Calculated properties

When K2Th(BO3)2 (space group R-3m) is calculated with hybrid DFT (HSE06), the computed smallest direct gap is 5.56 eV, the computed fundamental gap including spin–orbit effects is 5.56 eV and the computed minimum vertical band gap in the presence of SOC is 5.56 eV.
When La2ZnO4 (space group C2/m) is calculated with GW (G0W0 from r2SCAN), the computed smallest direct gap is 5.11 eV, the quasiparticle residue at the top of the valence band is 0.76, the Z_CBM is 0.83, the computed fundamental gap including spin–orbit effects is 5.04 eV and the computed minimum vertical band gap in the presence of SOC is 5.11 eV.
We ran GW (G0W0 from r2SCAN) on C4H8BNaO4 (space group C2/c) and found that its computed smallest direct gap is 8.25 eV, its quasiparticle residue at the top of the valence band is 0.83 and its Z_CBM is 0.88.
When Zn3AsP (space group P42/nmc) is calculated with hybrid DFT (HSE06), the computed smallest direct gap is 0.99 eV, the density is 5.07 g/cm3 and the decomposition energy ΔEd (compound minus competing phases) is 0 meV/atom.
When LuBr2Cl (space group C2) is calculated with r2SCAN+rVV10, the computed smallest direct gap is 4.54 eV.
When K2LiIrCl6 (space group P-3m1) is calculated with hybrid DFT (HSE06), the computed smallest direct gap is 3.46 eV, the computed fundamental gap including spin–orbit effects is 3.33 eV and the computed minimum vertical band gap in the presence of SOC is 3.35 eV.
We ran hybrid DFT (HSE06) on Ra2PbF6 (space group Immm) and found that its computed smallest direct gap is 6.66 eV, its computed fundamental gap including spin–orbit effects is 5.80 eV and its computed minimum vertical band gap in the presence of SOC is 6.22 eV.
When Sr2Ti3O8 (space group C2/m) is calculated with GW (G0W0 from r2SCAN), the computed smallest direct gap is 5.13 eV, the quasiparticle residue at the top of the valence band is 0.74, the Z_CBM is 0.74, the computed fundamental gap including spin–orbit effects is 4.95 eV and the computed minimum vertical band gap in the presence of SOC is 5.12 eV.
When Sm3Ga5O12 garnet is calculated with hybrid DFT (HSE06) (remark: 4f levels left out), the computed smallest direct gap is 5.11 eV.
When Bi3GaSb2O11 (space group Pc) is calculated with hybrid DFT (HSE06), the computed smallest direct gap is 4.32 eV, the computed fundamental gap including spin–orbit effects is 3.88 eV and the computed minimum vertical band gap in the presence of SOC is 3.91 eV.
When Li2TlAg3Br6 (space group C2/m) is calculated with hybrid DFT (HSE06), the computed smallest direct gap is 3.81 eV, the computed fundamental gap including spin–orbit effects is 2.99 eV and the computed minimum vertical band gap in the presence of SOC is 3.64 eV.
We ran hybrid DFT (HSE06) on ZrVCl6 (space group P-31c) and found that its computed smallest direct gap is 2.69 eV.